Computed values

## PdPtAuSn in I-4m2
r2SCAN results
main component V_zz of the EFG tensor at Pd: 3.89 ×10²¹ V/m²
EFG asymmetry (Pd): 0.00
magnitude of C_Q(Pd): 62.1 MHz
highest zero-field quadrupole resonance frequency of the Pd nuclei: 18.6 MHz
main component V_zz of the EFG tensor at Sn: -6.44 ×10²¹ V/m²
EFG asymmetry (Sn): 0.00

## Ag1 Pb1 Y1 in P6̄2m, #189
r2SCAN results
G: 36 GPa
Young's modulus E: 92 GPa